{"compound": "Sr3CaMn2FeO10", "space_group": "I4mm", "method": "r²SCAN+U", "plasma frequency ωp [eV]": 1.59, "root mean square (RMS) electron velocity on the Fermi surface [×10⁵ m/s]": 3.58, "figure of merit ρ0λ [×10⁻¹⁶ Ω m²]": 77.3, "lowest plasma frequency ωp [eV]": 0.44, "maximum plasma frequency [eV]": 1.93, "product of bulk resistivity and mean free path (ρ0λ) along the optimal axis [×10⁻¹⁶ Ω m²]": 53.5}
{"compound": "Mg-Pd-Cu-Ag compound MgPdCuAg", "space_group": "F-43m", "method": "r2SCAN", "plasma frequency ωp [eV]": 8.10, "root mean square (RMS) electron velocity on the Fermi surface [×10⁵ m/s]": 10.9, "figure of merit ρ0λ [×10⁻¹⁶ Ω m²]": 8.27}
{"compound": "Hf-Zr-Rh compound HfZr5Rh6", "space_group": "C2/m", "method": "r2SCAN", "plasma frequency ωp [eV]": 3.63, "root mean square (RMS) electron velocity on the Fermi surface [×10⁵ m/s]": 4.78, "figure of merit ρ0λ [×10⁻¹⁶ Ω m²]": 18.8, "lowest plasma frequency ωp [eV]": 2.47, "maximum plasma frequency [eV]": 4.34, "product of bulk resistivity and mean free path (ρ0λ) along the optimal axis [×10⁻¹⁶ Ω m²]": 13.0}
{"compound": "yttrium tungsten silicide (YW2Si2)", "space_group": "I4/mmm", "method": "r2SCAN", "plasma frequency ωp [eV]": 4.36, "root mean square (RMS) electron velocity on the Fermi surface [×10⁵ m/s]": 4.38, "figure of merit ρ0λ [×10⁻¹⁶ Ω m²]": 12.3, "lowest plasma frequency ωp [eV]": 4.21, "maximum plasma frequency [eV]": 4.44, "product of bulk resistivity and mean free path (ρ0λ) along the optimal axis [×10⁻¹⁶ Ω m²]": 11.3}
{"compound": "yttrium cobalt gallium germanide (Y2CoGa4Ge2)", "space_group": "I4/mmm", "method": "r2SCAN", "plasma frequency ωp [eV]": 3.47, "root mean square (RMS) electron velocity on the Fermi surface [×10⁵ m/s]": 6.05, "figure of merit ρ0λ [×10⁻¹⁶ Ω m²]": 25.4, "lowest plasma frequency ωp [eV]": 2.11, "maximum plasma frequency [eV]": 3.98, "product of bulk resistivity and mean free path (ρ0λ) along the optimal axis [×10⁻¹⁶ Ω m²]": 19.2}
{"compound": "Sr-Zn-Sn compound SrZn2Sn2", "space_group": "P4/nmm", "method": "r2SCAN", "plasma frequency ωp [eV]": 4.99, "root mean square (RMS) electron velocity on the Fermi surface [×10⁵ m/s]": 10.8, "figure of merit ρ0λ [×10⁻¹⁶ Ω m²]": 23.1, "lowest plasma frequency ωp [eV]": 1.63, "maximum plasma frequency [eV]": 6.01, "product of bulk resistivity and mean free path (ρ0λ) along the optimal axis [×10⁻¹⁶ Ω m²]": 16.3}
{"compound": "Sr-Au-Zn compound SrAu3Zn", "space_group": "I4mm", "method": "r2SCAN", "plasma frequency ωp [eV]": 5.43, "root mean square (RMS) electron velocity on the Fermi surface [×10⁵ m/s]": 8.25, "figure of merit ρ0λ [×10⁻¹⁶ Ω m²]": 14.5, "lowest plasma frequency ωp [eV]": 4.21, "maximum plasma frequency [eV]": 5.95, "product of bulk resistivity and mean free path (ρ0λ) along the optimal axis [×10⁻¹⁶ Ω m²]": 12.6}
{"compound": "YScW2C3", "space_group": "Cm", "method": "r2SCAN", "plasma frequency ωp [eV]": 3.09, "root mean square (RMS) electron velocity on the Fermi surface [×10⁵ m/s]": 4.68, "figure of merit ρ0λ [×10⁻¹⁶ Ω m²]": 25.5, "lowest plasma frequency ωp [eV]": 2.40, "maximum plasma frequency [eV]": 3.50, "product of bulk resistivity and mean free path (ρ0λ) along the optimal axis [×10⁻¹⁶ Ω m²]": 20.3}